Calculated properties

At the HSE level, Si on N's site in β-Si3N4 (space group P63/m) shows a metastable ε(+/0) − E_v of 3.68 eV, a metastable E_c − ε(+/0) of 2.10 eV, a metastable ε(0/−) − E_v of 2.79 eV and a metastable E_c − ε(0/−) of 2.99 eV.
At the r2SCAN with HSE06 band edges level, a substitutional O impurity at the P site in chalcopyrite MgGeP2 (in the growth that favours it most) shows an E_form at the VBM (q = +1) of 2.21 eV, an E_form at the VBM (q = 0) of 2.66 eV and an E_form at the VBM (q = -1) of 3.90 eV.
According to r²SCAN, CsCNS (space group Pbcm) (remark: doubtful) has a directionally averaged hole effective mass (harmonic mean) of 2.043 m0.
Experimentally, B2S3 (P21/c) has a formation enthalpy of -252.3 kJ/mol (monoclinic, 298 K). At the SCAN level, monoclinic B2S3 (space group P21/c) shows a ΔE_f of -0.51 eV/atom.
At the r²SCAN level, Sc5NiAu4 (space group P4/mmm) (remark: metallic, and in good metals electrons carry most of the heat) shows a B/G of 2.86, a speed of longitudinal sound waves of 4.23 km/s, a speed of sound (transverse waves) of 2.07 km/s, a mean sound velocity v_m of 2.32 km/s, a Θ_D of 261 K and a minimal lattice thermal conductivity (k_min) of 0.66 W/m-K.
According to r2SCAN+rVV10 with HSE06 band edges, a Pbam lead zirconate (100)/F-43m cadmium telluride (110) heterostructure has a valence band offset E_v(PbZrO3) − E_v(CdTe) of -0.37 eV and a conduction band offset E_c(PbZrO3) − E_c(CdTe) of 1.87 eV.
According to GGA-PBEsol, Ba2SrCaSe4 (space group P2/m) has a lowest zone-centre optic mode frequency (negative when imaginary) of 57.79 cm⁻¹, an ε_∞ (isotropic average) of 5.638 and an isotropically averaged refractive index n(λ → ∞) of 2.374.
According to r2SCAN+rVV10 with HSE06 band edges, a Fm-3m lithium hydride (100)/F-43m cadmium sulfide (110) heterostructure has a valence band offset E_v(LiH) − E_v(CdS) of 0.00 eV and a conduction band offset E_c(LiH) − E_c(CdS) of 1.86 eV.